Computed values

According to r²SCAN+rVV10, Tl4AgNp3S8 (No. 166) has a magnetic moment of 10.00 μB per formula unit.

At the r2SCAN meta-GGA level, LaGeAsO6 (P312) shows a magnetic moment of 0.00 μB per formula unit.

At the GGA-PBEsol level, Fe2Rh6AlGa3 (No. 107) (remark: another spin order may be lower) shows a magnetic moment of 8.19 μB per formula unit.

At the GGA-PBEsol level, AgCuFe2O4 (No. 187) (remark: other calculations of this phase find no net moment) shows a magnetic moment of 2.06 μB per formula unit.

According to HSE06 hybrid DFT, Zr4VCrN6 (C2/m) (remark: another spin order may be lower) has a magnetic moment of 3.27 μB per formula unit.

According to r²SCAN+U, CaCuO2 (No. 65) has a magnetic moment of 0.00 μB per formula unit.

According to r2SCAN meta-GGA, K2V2Al2O7 (No. 8) (remark: another spin order may be lower) has a magnetic moment of 4.00 μB per formula unit.

At the HSE06+D3 level, Tl2GeBr6 (No. 225) shows a magnetic moment of 0.00 μB per formula unit.

According to GGA-PBEsol, CoNi2Al2 (R-3m) has a magnetic moment of 0.35 μB per formula unit.

According to r²SCAN+rVV10, NpHTeI (No. 160) has a magnetic moment of 3.0 μB per formula unit.

At the r²SCAN+U level, BaCoF4 (No. 140) shows a magnetic moment of 3.0 μB per formula unit.

According to HSE12s, Co3Pd2Fe3 (No. 156) (remark: another spin order may be lower) has a magnetic moment of 16.33 μB per formula unit.